compound; space group; system; theory; result; observed
P; C2/m; -; r²SCAN+D4; "modulus of rigidity (G) 3 GPa; Young modulus 9 GPa"; P (white, I-43m): shear modulus = 1.77 GPa, Young's modulus = 4.61 GPa
CoThGe; Cmcm; -; r2SCAN meta-GGA; "reflectance at a wavelength of 450 nm 45 %; reflectance at a wavelength of 550 nm 46 %; reflectance at a wavelength of 633 nm 44 %; reflectance at a wavelength of 650 nm 46 %"; -
Ce2RbSe3; P63/mmc; -; r²SCAN+rVV10; DOS at E_F 0.40 per eV per atom; -
Sc4C2BiAs; P-6m2; -; r2SCAN meta-GGA; "mean net atomic charge of Sc from Bader analysis 1.68 e; mean net atomic charge of C from Bader analysis -2.22 e; mean net atomic charge of Bi from Bader analysis -0.89 e; mean net atomic charge of As from Bader analysis -1.39 e"; -
ordered Zr0.5Ti0.5V2; I-4m2; -; r2SCAN meta-GGA; "d_NN(V–V) 2.48 Å; shortest Ti–V bond length 2.83 Å; shortest Zr–V bond length 3.00 Å"; -
CsSc3Se2O6F6; P-3m1; -; r²SCAN shifted to the HSE06 gap; "static index of refraction (electronic only) 1.64; ion-clamped dielectric constant 2.68; index of refraction at 589 nm 1.66; Δn (long-wavelength limit) 0.114; birefringence at a wavelength of 589 nm 0.124; constringence 47"; -
Ga6PdRu5; Immm; -; r2SCAN meta-GGA; "shortest Ru–Ga bond length 2.56 Å; shortest Pd–Ga bond length 2.65 Å"; -
cubic ScF3; -; Ce_{Sc}; r²SCAN with HSE06 band edges; "ZPL for capture of a valence-band hole (initial charge state 0) 4.87 eV; relaxation energy for hole capture in charge state 0 1.61 eV; average vibrational quantum for hole capture by a center of charge 0 78 meV; lower bound on the HR factor for hole capture at charge 0 20.7; crossing-point barrier for nonradiative multiphonon hole capture by the center in charge state 0 1.65 eV; peak photon energy emitted if hole capture by the 0 charge state is radiative 3.26 eV"; -